Calculated properties

When Mg<sub>2</sub>Sc<sub>3</sub>AlO<sub>8</sub> (R-3m, #166) is calculated with MACE-MPA-0 (machine-learned potential), the cell volume V (hexagonal axes) is 487.5 Å³ and the number of atoms in the cell is 42.
When FePtNi<sub>10</sub> (C2/m, #12) is calculated with EAM (force field), the cell volume (24 atoms) is 264.5 Å³ and the volume per atom is 11.02 Å³.